DFT results

Within PBEsol+DMFT, TaMoCN in Pmm2, #25 is found to have an electronic heat capacity coefficient γ of 0.960 mJ/(mol K²).
TaNb2TiCo8 intermetallic in P3m1, #156 was studied in PBEsol+DMFT, where its electronic heat capacity coefficient γ equals 84.88 mJ/(mol K²).
Within PBEsol+DMFT, manganese carbide (Mn5C3) in I4/mcm, #140 is found to have an electronic heat capacity coefficient γ of 32.176 mJ/(mol K²).
zirconium niobium silicide (Zr2NbSi2) in P4/mbm, #127 (-2.4% uniaxial strain along [110]) was studied in PBEsol+DMFT, where its electronic heat capacity coefficient γ equals 4.670 mJ/(mol K²).
Within PBEsol+DMFT, ZrV2N in Cmmm (at 15 GPa) is found to have an electronic heat capacity coefficient γ of 9.196 mJ/(mol K²).
Within PBEsol+DMFT, manganese silicide (Mn3Si4) in I4/mmm, #139 is found to have an electronic heat capacity coefficient γ of 12.719 mJ/(mol K²).
Within PBEsol+DMFT, La3RuZn2 intermetallic in P4/mmm, #123 is found to have an electronic heat capacity coefficient γ of 17.286 mJ/(mol K²).
L12 VRh3 (+0.75% uniaxial strain along [111]) was studied in PBEsol+DMFT, where its electronic heat capacity coefficient γ equals 6.508 mJ/(mol K²).